Calculated properties

We ran OFR2 on VWNbRu (F-43m) and found that its conventional cell volume is 238.1 Å³, its number of atoms in the cell is 16 and its volume per atom is 14.88 Å³. We ran r²SCAN on chromium disilicide (CrSi$_2$) (I4/mmm) and found that its conventional cell volume (6 atoms) is 69.66 Å³. When FeCoPd$_{14}$Be$_{16}$ (Fm-3m) is calculated with r²SCAN, the conventional cell volume is 1379 Å³ and the number of atoms in the cell is 128. When BaRhAl6 (P4/mmm) is calculated with GGA-PBEsol, the conventional cell volume is 160.5 Å³, the number of formula units Z is 1 and the volume per atom is 20.06 Å³.